{"formula": "LaIrCuGa5", "sg": "Imm2", "case": "193Ir Mössbauer spectrum", "xc": "DFT-r2SCAN", "Ir isomer shift δ (vs. Ir metal) [mm/s]": 0.21}
{"formula": "TaTi₂Mg", "sg": "P4/mmm, No. 123", "xc": "DFT-r2SCAN", "optical dielectric constant (real part, 633 nm)": -3.7, "absorptive part ε2 of the complex permittivity for 633 nm light": 22}
{"formula": "Na2CuAs", "sg": "Cmcm", "xc": "DFT-r2SCAN", "rigidity modulus [GPa]": 21, "E-modulus [GPa]": 53}
{"formula": "Ni₂Nb₂GeSi", "sg": "P4mm, No. 99", "xc": "r²SCAN-L", "cell volume per atom [Å³/atom]": 14.0}